{"compound": "orthorhombic NaTi2N3", "space_group": "Cmcm", "method": "DFT (r2SCAN)", "density [g/cm³]": 3.65, "cohesive energy [eV/atom]": 5.56}
{"compound": "cubic ThS2", "space_group": "Fm-3m", "method": "DFT-PBEsol", "rise of pressure for each kelvin at fixed volume and 300 K by PBEsol [MPa/K]": 2.61}
{"compound": "monoclinic NbI3Br", "space_group": "C2", "method": "r2SCAN+rVV10", "volume [Å³/atom]": 34.8}
{"compound": "B33 HfPt", "space_group": "Cmcm", "method": "DFT-PBE", "density [g/cm³]": 16.33, "energy above competing phases [meV/atom]": -122, "cohesive energy [eV/atom]": 7.09, "states at Fermi level [per eV per atom]": 0.45}
{"compound": "wurtzite CdSe", "space_group": "P63mc", "system": "at 1 GPa", "method": "DFT-PBE", "mean electron effective mass [m_e]": 0.06, "experiment": "CdSe (P63mc) at ambient pressure: electron mass = 0.13 m_e (mean value)"}
{"compound": "orthorhombic Pt3Cu", "space_group": "Pmmm", "method": "DFT-PBE", "density of states within about 0.2 eV of the Fermi level [states/eV per atom]": 1.389, "mean Fermi velocity [10⁵ m/s]": 2.654}
{"compound": "perovskite KMgF3", "space_group": "Pm-3m", "method": "r2SCAN, of the electrons alone, at long wavelengths", "birefringence": 0.000, "refractive index": 1.426, "experiment": "refractive index = 1.392 (at 589 nm)"}
{"compound": "orthorhombic CsFeCrTe3", "space_group": "Cmcm", "method": "r2SCAN+rVV10", "density [g/cm³]": 5.51, "energy above competing phases [meV/atom]": 44, "cohesive energy [eV/atom]": 3.40, "states at Fermi level [per eV per atom]": 0.40}